Computed values

Calculations on W4SSe7 (P3m1) with DFT (LDA) (remark: doubtful: it includes the strain energy of another functional's geometry) yield an energy of formation of -0.34 eV per atom.
Calculations on BiZrIrO6 (P-31c) with DFT (r2SCAN) yield an energy of formation of -1.83 eV per atom.